Simulation summary

DFT-r2SCAN gives Gd₂NBi (space group P4/nmm) a unit-cell volume of 193.3 Å³, a number of formula units Z of 2 and a volume per atom of 24.16 Å³.
PET-MAD-S 1.6 (machine-learned potential) predicts that In₂PBi (space group R3m) has a unit-cell volume (hexagonal axes, Z = 3) of 379.4 Å³ and a volume per atom of 31.61 Å³.
SCAN gives ZrRuIr6 (space group P4/mmm) a unit-cell volume of 114.4 Å³ and a number of atoms in the cell of 8.
DFT-PBEsol gives Sc₃SbS₃ (space group Cm) a unit-cell volume (14 atoms) of 430.0 Å³.
DFT-r2SCAN gives hexagonal dinickel phosphide a unit-cell volume (Z = 3) of 98.55 Å³.
MS1 gives Pt₂Pb₅ (space group R3̄m) a unit-cell volume (hexagonal axes) of 553.1 Å³, a number of atoms in the cell of 21 and a volume per atom of 26.34 Å³.
DFT-PBEsol gives AlN (space group F-43m) a unit-cell volume (Z = 4) of 83.89 Å³ and a volume per atom of 10.49 Å³.
MS-B86bl predicts that SrAuIn2Ge (space group I4mm) has a unit-cell volume of 248.1 Å³, a number of atoms in the cell of 10 and a volume per atom of 24.81 Å³.
SCAN gives Sr₂TiPbO₆ (space group Fm3̄m) a unit-cell volume (Z = 4) of 541.1 Å³.
r2SCAN+D3(BJ) gives beta-quartz silica a unit-cell volume (9 atoms) of 122.2 Å³.
r2SCAN+rVV10 predicts that KAuSe (space group Cmcm) has a unit-cell volume (12 atoms) of 342.6 Å³.
PET-OMAD-S (machine-learned potential) predicts that SnPbSi₆ (space group P4̄2m) has a unit-cell volume (Z = 1) of 189.3 Å³ and a volume per atom of 23.66 Å³.
SevenNet-0 (machine-learned potential) predicts that TiRhAl₂ (space group I4/mmm) (remark: doubtful) has a unit-cell volume (Z = 2) of 119.1 Å³.
DFT-r2SCAN predicts that HfAgSn₂ (space group P4/nmm) has a unit-cell volume (8 atoms) of 170.2 Å³.
DFT-r2SCAN predicts that Mn₆FeRu (space group Cmmm) has a unit-cell volume of 218.2 Å³ and a number of formula units Z of 2.
SevenNet-0 (machine-learned potential) gives delafossite CuGaO2 (space group R-3m) a unit-cell volume (hexagonal axes) of 136.1 Å³ and a number of atoms in the cell of 12.
DFT-r2SCAN predicts that Li₄OBrCl (space group Cmcm) has a unit-cell volume of 391.5 Å³, a number of atoms in the cell of 28 and a volume per atom of 13.98 Å³.
DFT-r2SCAN predicts that Nb₁₅Al (space group Pm3̄m) has a unit-cell volume (16 atoms) of 285.8 Å³ and a volume per atom of 17.86 Å³.
DFT-PBEsol predicts that La2PtSb2 (space group P63/mmc) has a unit-cell volume of 282.3 Å³ and a number of atoms in the cell of 10.
SevenNet-l3i5+D3(BJ) (machine-learned potential) predicts that Cs₃CdCl₅ (space group I4/mcm) has a unit-cell volume (Z = 4) of 1286 Å³.
PET-OMAD-S (machine-learned potential) gives Ti2Se (space group P4/nmm) a unit-cell volume of 105.8 Å³ and a number of atoms in the cell of 6.
DFT-r2SCAN gives Pb₂SnS₃ (space group P2₁/m) a unit-cell volume (12 atoms) of 313.2 Å³ and a volume per atom of 26.10 Å³.
PET-OMAD-S (machine-learned potential) gives Au3Zn (space group P-6m2) a unit-cell volume of 65.05 Å³ and a number of formula units Z of 1.
PET-MAD-S 1.6 (machine-learned potential) gives rock-salt InSe (space group Fm-3m) a unit-cell volume of 201.9 Å³ and a number of formula units Z of 4.